| Formula | Symmetry | Functional | Result |
|---|---|---|---|
| rhombohedral AcGa3(BO3)4 | R32, #155 | r²SCAN | mean Bader atomic volume of gallium 7.0 Å³; mean Bader atomic volume of actinium 19.7 Å³; mean Bader atomic volume of boron 1.5 Å³; mean Bader atomic volume of oxygen 13.0 Å³ |
| orthorhombic ZrNbP | Pnma, #62 | r²SCAN | mean Bader atomic volume of zirconium 14.8 Å³; mean Bader atomic volume of niobium 16.7 Å³; mean Bader atomic volume of phosphorus 19.8 Å³ |
| Fe3Si2O8 | P21/c | r²SCAN+U | mean Bader atomic volume of iron 8.6 Å³; mean Bader atomic volume of silicon 2.8 Å³; mean Bader atomic volume of oxygen 13.9 Å³ |
| rhombohedral Mg2AlTi3S8 | R-3m, #166 | r²SCAN | mean Bader atomic volume of magnesium 6.3 Å³; mean Bader atomic volume of aluminum 4.8 Å³; mean Bader atomic volume of titanium 9.9 Å³; mean Bader atomic volume of sulfur 28.6 Å³ |
| Zr5SnSi2 | I4/mcm | r²SCAN | mean Bader atomic volume of zirconium 17.3 Å³; mean Bader atomic volume of tin 31.2 Å³; mean Bader atomic volume of silicon 22.5 Å³ |
| monoclinic Y3ZnGa3 | C2/m, #12 | r²SCAN | mean Bader atomic volume of yttrium 17.6 Å³; mean Bader atomic volume of zinc 20.0 Å³; mean Bader atomic volume of gallium 27.2 Å³ |
| rhombohedral Cs4U3PuS8 | R-3m, #166 | r²SCAN+rVV10 | mean Bader atomic volume of cesium 36.0 Å³; mean Bader atomic volume of uranium 21.7 Å³; mean Bader atomic volume of plutonium 21.5 Å³; mean Bader atomic volume of sulfur 31.3 Å³ |
| Fr5Pt3N3 | P-62m | r²SCAN+rVV10 | mean Bader atomic volume of francium 38.9 Å³; mean Bader atomic volume of platinum 32.7 Å³; mean Bader atomic volume of nitrogen 14.2 Å³ |
| PrOF | R-3m | r²SCAN | mean Bader atomic volume of praseodymium 17.0 Å³; mean Bader atomic volume of oxygen 15.5 Å³; mean Bader atomic volume of fluorine 13.8 Å³ |
| C12H12Fe2O8S2 | P-1 | r²SCAN+rVV10 | mean Bader atomic volume of iron 9.6 Å³; mean Bader atomic volume of hydrogen 6.7 Å³; mean Bader atomic volume of carbon 9.0 Å³; mean Bader atomic volume of oxygen 18.0 Å³; mean Bader atomic volume of sulfur 22.1 Å³ |
| Sr2Pd3AuSn4 | P-4m2 | r²SCAN | mean Bader atomic volume of strontium 19.8 Å³; mean Bader atomic volume of palladium 24.4 Å³; mean Bader atomic volume of gold 26.4 Å³; mean Bader atomic volume of tin 24.3 Å³ |
| orthorhombic LiBaHoTe3 | Cmcm, #63 | r²SCAN+rVV10 | mean Bader atomic volume of lithium 3.7 Å³; mean Bader atomic volume of barium 28.7 Å³; mean Bader atomic volume of holmium 17.4 Å³; mean Bader atomic volume of tellurium 46.7 Å³ |
| orthorhombic NaHg2F5 | Cmcm, #63 | r²SCAN | mean Bader atomic volume of sodium 8.5 Å³; mean Bader atomic volume of mercury 19.7 Å³; mean Bader atomic volume of fluorine 15.9 Å³ |
| cubic Nb3Zn2N | P4132, #213 | r²SCAN | mean Bader atomic volume of niobium 14.8 Å³; mean Bader atomic volume of zinc 15.2 Å³; mean Bader atomic volume of nitrogen 10.1 Å³ |
| orthorhombic Ca5In2Si2 | Cmce, #64 | r²SCAN | mean Bader atomic volume of calcium 15.8 Å³; mean Bader atomic volume of indium 49.4 Å³; mean Bader atomic volume of silicon 37.6 Å³ |
| monoclinic Pd2PtI6 | C2/m, #12 | r²SCAN+rVV10 | mean Bader atomic volume of palladium 19.9 Å³; mean Bader atomic volume of platinum 25.0 Å³; mean Bader atomic volume of iodine 37.4 Å³ |
| Rb4TlNi3F12 | Im-3m | r²SCAN+U | mean Bader atomic volume of rubidium 23.1 Å³; mean Bader atomic volume of thallium 17.9 Å³; mean Bader atomic volume of nickel 9.0 Å³; mean Bader atomic volume of fluorine 13.8 Å³ |
| orthorhombic Cr3Rh3Ir2 | Immm, #71 | r²SCAN | mean Bader atomic volume of chromium 10.0 Å³; mean Bader atomic volume of rhodium 15.9 Å³; mean Bader atomic volume of iridium 16.0 Å³ |
| hexagonal Sc2RhAs2 | P63/mmc, #194 | r²SCAN | mean Bader atomic volume of scandium 11.1 Å³; mean Bader atomic volume of rhodium 18.9 Å³; mean Bader atomic volume of arsenic 25.0 Å³ |
| orthorhombic Y4NiAu3 | Pmm2, #25 | r²SCAN | mean Bader atomic volume of yttrium 16.3 Å³; mean Bader atomic volume of nickel 25.0 Å³; mean Bader atomic volume of gold 31.1 Å³ |
| rhombohedral Cs4Ac3BiS8 | R-3m, #166 | r²SCAN+rVV10 | mean Bader atomic volume of cesium 38.4 Å³; mean Bader atomic volume of bismuth 23.7 Å³; mean Bader atomic volume of actinium 25.2 Å³; mean Bader atomic volume of sulfur 35.3 Å³ |
| monoclinic La2PdPtSn4 | Pm, #6 | r²SCAN | mean Bader atomic volume of lanthanum 24.1 Å³; mean Bader atomic volume of palladium 22.9 Å³; mean Bader atomic volume of platinum 26.5 Å³; mean Bader atomic volume of tin 26.3 Å³ |
| tetragonal NiRh4Ir4 | I4/mmm, #139 | r²SCAN | mean Bader atomic volume of nickel 9.8 Å³; mean Bader atomic volume of rhodium 13.2 Å³; mean Bader atomic volume of iridium 14.9 Å³ |
| orthorhombic Rh3Ga | Pmmn, #59 | r²SCAN | mean Bader atomic volume of rhodium 14.7 Å³; mean Bader atomic volume of gallium 10.9 Å³ |
| tetragonal Y2PdAu3Ga4 | P-4m2, #115 | r²SCAN | mean Bader atomic volume of yttrium 16.5 Å³; mean Bader atomic volume of palladium 20.5 Å³; mean Bader atomic volume of gold 25.6 Å³; mean Bader atomic volume of gallium 15.5 Å³ |
| orthorhombic Mg14ZrSn | Amm2, #38 | r²SCAN | mean Bader atomic volume of magnesium 17.8 Å³; mean Bader atomic volume of zirconium 60.3 Å³; mean Bader atomic volume of tin 47.5 Å³ |
| hexagonal LiMg(NH3)2(BH4)3 | P63/m, #176 | r²SCAN | mean Bader atomic volume of lithium 3.9 Å³; mean Bader atomic volume of magnesium 5.2 Å³; mean Bader atomic volume of boron 3.7 Å³; mean Bader atomic volume of nitrogen 17.6 Å³; mean Bader atomic volume of hydrogen 8.3 Å³ |
| tetragonal Sc4FeIn3 | P4/mmm, #123 | r²SCAN | mean Bader atomic volume of scandium 13.0 Å³; mean Bader atomic volume of iron 23.0 Å³; mean Bader atomic volume of indium 30.7 Å³ |
| Ta3Al2N | P4132 | r²SCAN | mean Bader atomic volume of tantalum 16.6 Å³; mean Bader atomic volume of aluminum 13.1 Å³; mean Bader atomic volume of nitrogen 10.0 Å³ |
| Co2Fe3Sn(PO4)6 | P1 | r²SCAN+U | mean Bader atomic volume of cobalt 10.2 Å³; mean Bader atomic volume of iron 7.5 Å³; mean Bader atomic volume of tin 9.5 Å³; mean Bader atomic volume of phosphorus 2.8 Å³; mean Bader atomic volume of oxygen 15.1 Å³ |
| SrIrIn2 | Cmcm | r²SCAN | mean Bader atomic volume of strontium 19.4 Å³; mean Bader atomic volume of iridium 27.9 Å³; mean Bader atomic volume of indium 24.9 Å³ |
| orthorhombic CaLa2NpN4 | Fmm2, #42 | r²SCAN | mean Bader atomic volume of calcium 13.2 Å³; mean Bader atomic volume of lanthanum 19.5 Å³; mean Bader atomic volume of neptunium 18.6 Å³; mean Bader atomic volume of nitrogen 16.6 Å³ |